DFT results

magnesium hafnium phosphide MgHf2P3 (No. 164) by r2SCAN → size of the Hf NMR quadrupolar coupling CQ 162 MHz, highest NQR transition frequency for Hf 34.6 MHz
zinc aluminum tin arsenide ZnAlSn2As4 (No. 121) by r2SCAN+rVV10 → size of the As NMR quadrupolar coupling CQ 88.0 MHz, highest NQR transition frequency for As 47.7 MHz
barium uranium vanadium oxide Ba2UVO6 (No. 166) by r2SCAN+U → size of the V NMR quadrupolar coupling CQ 9.78 MHz, highest NQR transition frequency for V 2.10 MHz, EFG Vzz (O) 1.35 ×10²¹ V/m², O quadrupolar asymmetry parameter ηQ 0.64, size of the O NMR quadrupolar coupling CQ 0.834 MHz, highest NQR transition frequency for O 0.234 MHz
intermetallic Ti2VPd (No. 123) by r2SCAN → size of the V NMR quadrupolar coupling CQ 5.75 MHz, highest NQR transition frequency for V 1.23 MHz, EFG Vzz (Pd) -9.66 ×10²¹ V/m², Pd quadrupolar asymmetry parameter ηQ 0.08, size of the Pd NMR quadrupolar coupling CQ 154 MHz, highest NQR transition frequency for Pd 46.2 MHz
ZrPd5Ga2 (I4/mmm) by r2SCAN → size of the Ga NMR quadrupolar coupling CQ 13.9 MHz, highest NQR transition frequency for Ga 6.94 MHz
C8H12ClN3O3S (P21) by r2SCAN+rVV10 → size of the Cl NMR quadrupolar coupling CQ 3.59 MHz, highest NQR transition frequency for Cl 1.99 MHz
Ca3Cr2Si3O12 (No. 230) by r2SCAN+U → size of the Cr NMR quadrupolar coupling CQ 3.43 MHz, highest NQR transition frequency for Cr 1.72 MHz, EFG Vzz (Si) -1.45 ×10²¹ V/m², Si quadrupolar asymmetry parameter ηQ 0.00, EFG Vzz (O) 6.86 ×10²¹ V/m², O quadrupolar asymmetry parameter ηQ 0.52
scandium cobalt indium germanide Sc3CoIn3Ge2 (No. 189) by r2SCAN → size of the Co NMR quadrupolar coupling CQ 30.5 MHz, highest NQR transition frequency for Co 6.53 MHz, EFG Vzz (In) -13.0 ×10²¹ V/m², In quadrupolar asymmetry parameter ηQ 0.22, size of the In NMR quadrupolar coupling CQ 242 MHz, highest NQR transition frequency for In 40.2 MHz
Mn3TiO8 (R-3m) by r2SCAN+U+rVV10 → size of the Ti NMR quadrupolar coupling CQ 35.0 MHz, highest NQR transition frequency for Ti 7.51 MHz
intermetallic Ba2Pd6GaSn (No. 12) by r2SCAN → size of the Ga NMR quadrupolar coupling CQ 53.4 MHz, highest NQR transition frequency for Ga 26.7 MHz, EFG Vzz (Sn) -19.2 ×10²¹ V/m², Sn quadrupolar asymmetry parameter ηQ 0.10
silver zirconium titanium sulfide AgZrTiS4 (No. 44) by r2SCAN → size of the Ti NMR quadrupolar coupling CQ 16.2 MHz, highest NQR transition frequency for Ti 3.34 MHz
C15H7NO3S (No. 2) by r2SCAN+rVV10 → size of the S NMR quadrupolar coupling CQ 29.4 MHz, highest NQR transition frequency for S 16.4 MHz
RbNa2AsS4 (I-42m) by r2SCAN+rVV10 → size of the Na NMR quadrupolar coupling CQ 3.51 MHz, highest NQR transition frequency for Na 1.76 MHz, EFG Vzz (As) 0.58 ×10²¹ V/m², As quadrupolar asymmetry parameter ηQ 0.00, size of the As NMR quadrupolar coupling CQ 4.35 MHz, highest NQR transition frequency for As 2.17 MHz
KMnHP3O10 (No. 15) by r2SCAN+U → size of the Mn NMR quadrupolar coupling CQ 54.0 MHz, highest NQR transition frequency for Mn 15.7 MHz, EFG Vzz (H) 0.56 ×10²¹ V/m², H quadrupolar asymmetry parameter ηQ 0.58, size of the H NMR quadrupolar coupling CQ 0.039 MHz, highest NQR transition frequency for H 0.035 MHz
rubidium sodium indium oxide Rb2NaInO3 (No. 67) by r2SCAN → size of the In NMR quadrupolar coupling CQ 214 MHz, highest NQR transition frequency for In 35.1 MHz
cesium copper manganese telluride CsCu2Mn3Te6 (No. 12) by r2SCAN+rVV10 → size of the Cu NMR quadrupolar coupling CQ 6.30 MHz, highest NQR transition frequency for Cu 3.31 MHz